Computed values

Within r2SCAN+rVV10, monoclinic C$_{10}$H$_{14}$ClN$_3$O$_2$ in No. 9 is found to have an electron density of states mass of 7.1 m_e, an effective density of conduction states at 300 K of 4.8e+20 per cm³, a distance to the next conduction band of 0.17 eV, a hole mass of 3.9 m_e, a hole density of states mass of 6.9 m_e and an effective density of valence states at 300 K of 4.5e+20 per cm³.
NiAl2O4 in Imma was studied in r2SCAN+U, where its electron density of states mass equals 6.4 m_e, its effective density of conduction states at 300 K equals 4.1e+20 per cm³, its distance to the next conduction band of its spin equals 0.00 eV, its hole mass equals 2.3 m_e, its hole density of states mass equals 5.0 m_e and its effective density of valence states at 300 K equals 2.8e+20 per cm³.
Within r2SCAN+U, rhombohedral K$_3$U$_4$O$_{12}$ in No. 166 is found to have an electron density of states mass of 25 m_e, an effective density of conduction states at 300 K of 3.2e+21 per cm³, a distance to the next conduction band of its spin of 0.04 eV, a hole density of states mass of 48 m_e, an effective density of valence states at 300 K of 8.4e+21 per cm³ and a distance to the next valence band of its spin of 0.00 eV.
Within r2SCAN+U, trigonal LaCrTiO$_6$ in No. 163 is found to have an electron density of states mass of 3.4 m_e, an effective density of conduction states at 300 K of 1.6e+20 per cm³, a distance to the next conduction band of its spin of 0.00 eV, a distance to the conduction bottom of the other spin of 1.13 eV, a hole mass of 4.0 m_e and a hole density of states mass of 5.6 m_e.